Simulation summary

With DFT-r2SCAN, we obtain for CaAg2SiS4 (I222) an αe of 1.30, a polaron binding energy for electrons of 34 meV, a polaronic electron mass of 0.37 m₀, a Frohlich coupling strength for holes of 1.54, a polaron binding energy Ep (holes) of 40 meV and a hole-polaron mass m_pol of 0.55 m₀.